Simulation summary

When LiYI₃ (P6₃22) is calculated with r²SCAN+rVV10, for the best-conducting or the mean polarisation, the photon energy at which the imaginary part of the interband dielectric function reaches 1 (highest-conductivity polarization or polarization average) is 4.54 eV and the lowest plasmon resonance energy (max-conductivity or avg. polarization) is 1.76 eV.